Within DFT-r2SCAN, HfTaMo₆ (Amm2, No. 38) is found to have a Drude plasma energy ħΩ_p of 6.71 eV, a r.m.s. Fermi speed of 7.34 ×10⁵ m/s, a bulk resistivity × electron mean free path of 8.52 ×10⁻¹⁶ Ω m², a minimum plasma frequency of 6.33 eV, a Drude plasma energy (maximum over directions) of 7.18 eV and a figure of merit ρλ along the optimal transport axis of 7.64 ×10⁻¹⁶ Ω m².

PdPtNiTe₆ (P312, No. 149) was studied in DFT-HSE06, where its calculated band gap equals 0.00 eV.

MgRuSn₄ (I4/mcm, No. 140) was studied in DFT-r2SCAN, where its mean on-site force constant Φii of Mg equals 76 N/m, its mean on-site force constant Φii of Ru equals 139 N/m and its mean on-site force constant Φii of Sn equals 108 N/m.

Ag₂AuBi (Cmcm, No. 63) was studied in DFT-r2SCAN, where its formation enthalpy equals 0.07 eV atom⁻¹.

rhombohedral antimony (R3̄m, No. 166) was studied in r2SCAN+rVV10, where its per cent change in a-axis length for a unit-cell volume change of 1 per cent equals 0.14 and its percentage lattice strain Δc/c at 1% volume dilatation equals 0.71.

Within r2SCAN+rVV10 with HSE06 band edges, ML bismuth telluride supported on chromium(110) (remark: the sheet didn't stay whole; this method failed a lab check: a barrier's change between two contacts, against spectra) is found to have a hole Schottky barrier of 1.34 eV.

Within DFT-PBEsol, CaLiSn (I4/mmm) (on the lattice of CaLiBi) is found to have a softest optical mode frequency at q = 0 (negative if unstable) of 55.85 cm-1.

KSnSe₃ (P1̄, No. 2) was studied in r2SCAN + SOC, where its Eg (r2SCAN+SOC) equals 1.03 eV.

Within a calculation of effective masses (r2SCAN on HSE06's structure, without spin-orbit coupling), Lu₂Sn₂O₇ (lutetium stannate) (P4₁2₁2, No. 92) is found to have a magnitude of the exchange splitting of the conduction band edge of 0.00 eV, an interband spacing to the next-higher band at the electron band edge of 1.76 eV, a closest approach in energy of the top valence band to the next lower band around the VBM of 0.00 eV, a lowest hole effective mass in any crystal direction of 6.30 m₀, a mh* along the heaviest direction of 17.65 m₀ and an energy separation between the VBM and the opposite-spin valence band edge of 0.00 eV.

Within DFT-r2SCAN, CuAgAuZn (I4̄m2, No. 119) is found to have a Drude plasma energy ħΩ_p of 9.22 eV, a r.m.s. Fermi speed of 13.4 ×10⁵ m/s, a bulk resistivity × electron mean free path of 7.84 ×10⁻¹⁶ Ω m², a minimum plasma frequency of 9.15 eV, a Drude plasma energy (maximum over directions) of 9.34 eV and a figure of merit ρλ along the optimal transport axis of 7.55 ×10⁻¹⁶ Ω m².

Within DFT-r2SCAN, ordered HfTa₀.₅Nb₀.₅C₂ (P2/m, No. 10) is found to have a Hf-5d N(EF) per eV per Hf atom of 0.25, a Ta-5d N(EF) per eV per Ta atom of 0.47, a Nb-4d N(EF) per eV per Nb atom of 0.68 and a C-2p N(EF) per eV per C atom of 0.17.

YNi₄Cu (P6̄m2, No. 187) was studied in r2SCAN + SOC, where its spin magnetization μ₀M equals 0.18 T.